Simulation summary

With r2SCAN, we obtain for YPt2Ag (I4/mmm) a unit-cell volume (8 atoms) of 145.0 Å³.
With r2SCAN, we obtain for Ca2Mg12Sn7 (P-6) a unit-cell volume (21 atoms) of 522.3 Å³.
Calculations on Sc6RuP2 (P-62m) with PET-OMat-S (machine-learned potential) yield a unit-cell volume of 173.4 Å³ and a number of formula units Z of 1.
Calculations on BaMgSF2 (P4mm) with r2SCAN yield a unit-cell volume of 92.25 Å³, a number of formula units Z of 1 and a volume per atom of 18.45 Å³.
With r2SCAN, we obtain for Ti3Co4Al8 (Fm-3m) a unit-cell volume of 1610 Å³, a number of formula units Z of 8 and a volume per atom of 13.42 Å³.
Calculations on Li3Ti4O8 (P-4m2) with PBEsol yield a unit-cell volume (Z = 1) of 135.8 Å³ and a volume per atom of 9.050 Å³.
Calculations on Pd3Ag8 (C2/m) with PET-OMat-S (machine-learned potential) yield a unit-cell volume of 374.0 Å³ and a number of formula units Z of 2.
With HSE06, we obtain for Sc2InGa4AlAs8 (Pm) a unit-cell volume of 401.0 Å³, a number of formula units Z of 1 and a volume per atom of 25.06 Å³.
With rev-vdW-DF2, we obtain for LiCaBr3 (R3c) a unit-cell volume (hexagonal axes) of 832.9 Å³, a number of atoms in the cell of 30 and a volume per atom of 27.76 Å³.
With r2SCAN, we obtain for jagüéite (Cu2Pd3Se4) a unit-cell volume of 320.0 Å³ and a number of atoms in the cell of 18.
With rVV10, we obtain for Zr2SnPtSe8 (P3m1) a unit-cell volume of 302.9 Å³ and a number of formula units Z of 1.
With PET-OMat-S (machine-learned potential), we obtain for CdZrNi2In (Cmmm) a unit-cell volume of 347.3 Å³ and a number of formula units Z of 4.
With PET-OMAD-S (machine-learned potential), we obtain for Na2InGaTe4 (I-42m) a unit-cell volume (16 atoms) of 570.9 Å³.
Calculations on LaAgW2O8 (I-4) with r2SCAN yield a unit-cell volume (24 atoms) of 337.0 Å³.
With r2SCAN, we obtain for HfZr2VN4 (Cm) a unit-cell volume of 181.3 Å³ and a number of formula units Z of 2.
Calculations on Ti2WPt (Fm-3m) with r2SCAN yield a unit-cell volume (Z = 4) of 246.7 Å³.
With PBE, we obtain for Sc2NbCo5B2 (P4/mbm) a unit-cell volume of 236.2 Å³ and a number of formula units Z of 2.
With PBEsol, we obtain for ScAuIn (F-43m) a unit-cell volume of 268.5 Å³ and a number of atoms in the cell of 12.
Calculations on La2MgSiO6 (R-3) with r2SCAN yield a unit-cell volume (hexagonal axes) of 331.5 Å³, a number of atoms in the cell of 30 and a volume per atom of 11.05 Å³.
Calculations on Ca5AlTi3NbSi5O25 (P-1) with r2SCAN yield a unit-cell volume (80 atoms) of 918.4 Å³ and a volume per atom of 11.48 Å³.
Calculations on tetragonal RbH2PO4 with LDA yield a unit-cell volume of 390.1 Å³ and a number of atoms in the cell of 32.
Calculations on Ag2Al2STe3 (C2) with OFR2 yield a unit-cell volume of 438.1 Å³ and a number of formula units Z of 2.
With r2SCAN+D4, we obtain for Cs2CrO4 (Pnma) a unit-cell volume of 588.8 Å³, a number of atoms in the cell of 28 and a volume per atom of 21.03 Å³.
Calculations on PtSe (P4_2/mmc) with LDA yield a unit-cell volume of 83.07 Å³, a number of formula units Z of 2 and a volume per atom of 20.77 Å³.
With PBEsol, we obtain for Sr2ZrPbO6 (P2_1/c) a unit-cell volume (20 atoms) of 281.5 Å³.
Calculations on ZrWO5 (I4mm) with PBEsol yield a unit-cell volume (Z = 2) of 273.2 Å³ and a volume per atom of 19.51 Å³.
With HISS, we obtain for LaHgPb (P6_3mc) a unit-cell volume (Z = 2) of 173.4 Å³.
Calculations on rock-salt InP (Fm-3m) with RPBE yield a unit-cell volume of 173.6 Å³ and a number of formula units Z of 4.
Calculations on CdSbP (R3m) with HSE06 yield a unit-cell volume (hexagonal axes) of 212.5 Å³ and a number of formula units Z of 3.
With PBEsol, we obtain for Ru2AgNi (P4mm) a unit-cell volume (4 atoms) of 53.99 Å³ and a volume per atom of 13.50 Å³.
With r2SCAN, we obtain for LuScIrZn (P4/nmm) a unit-cell volume (Z = 2) of 146.8 Å³.
With r2SCAN, we obtain for Fe10AlB3 (Fm-3m) a unit-cell volume (Z = 8) of 1204 Å³.